| formula | space group | functional | remark | result |
|---|---|---|---|---|
| ScInN2 | C2/m, monoclinic | PBEsol | - | cell volume V (32 atoms) 381.6 Å³ |
| Sc3Pd2Mg3Si | P-62m, hexagonal | r²SCAN | - | cell volume V 172.8 Å³; number of atoms in the cell 9; volume per atom 19.20 Å³ |
| AgTlTe | Pnma, orthorhombic | PBEsol | - | cell volume V (12 atoms) 321.9 Å³ |
| Ti5VAl2C4 | P-3m1, trigonal | r²SCAN | - | cell volume V 148.5 Å³; number of formula units Z 1 |
| CaY4Co4RuC5 | P42/m, tetragonal | r²SCAN | - | cell volume V (Z = 2) 470.7 Å³ |
| CaAg2Si2 | P4/nmm, tetragonal | r²SCAN | - | cell volume V 192.9 Å³; number of atoms in the cell 10; volume per atom 19.29 Å³ |
| LaNiO6Cl | P312, trigonal | CHGNet 0.3.0 (machine-learned potential) | not the ground state | cell volume V 112.2 Å³; number of atoms in the cell 9 |
| ZrSnBr8 | P2 | rVV10 | - | cell volume V 322.6 Å³; number of atoms in the cell 10; volume per atom 32.26 Å³ |
| AlZrIn6 | P4/mmm, tetragonal | PBEsol | - | cell volume V (Z = 1) 178.8 Å³ |
| AgNCO | Cmcm, orthorhombic | PBEsol+D3(BJ) | doubtful: it relaxed to a cell whose proportions differ from the given one's by over 8% | cell volume V (Z = 4) 220.8 Å³ |
| Al3BS6 | P21 | r²SCAN | - | cell volume V 375.8 Å³; number of formula units Z 2 |
| MoPt | Pmma, orthorhombic | PET-MAD (a learned potential that was trained on r2SCAN), at its own relaxed structure and not DFT's | - | cell volume V 60.44 Å³; number of formula units Z 2 |
| HgZnSTe | R3m, rhombohedral | PBEsol | - | cell volume V (hexagonal axes) 319.1 Å³; number of formula units Z 3 |
| ZrV2C2 | R-3m, rhombohedral | HSE06 | - | cell volume V (hexagonal axes, Z = 3) 173.3 Å³ |
| Th5C3H4 | Immm, orthorhombic | r²SCAN | - | cell volume V 392.9 Å³; number of formula units Z 2; volume per atom 16.37 Å³ |
| BaAlBO3F2 | P63/m, hexagonal | r2SCAN+D4 | - | cell volume V (16 atoms) 192.5 Å³ |